{"formula": "SrV2O4", "sg": "Pmmn", "xc": "HSE06", "largest absolute integrated magnetization in any V atomic sphere [μ_B]": 1.51}
{"formula": "NiZr2Se6", "sg": "C2/m", "xc": "r2SCAN+rVV10", "Ni 3d orbital occupancy per atom": 8.8, "nickel 3d band centre (filled states only, Fermi level at zero) [eV]": -1.65, "Zr 4d orbital occupancy per atom": 2.8, "Se 4p orbital occupancy per atom": 4.4, "selenium 4p band centre (filled states only, Fermi level at zero) [eV]": -2.79}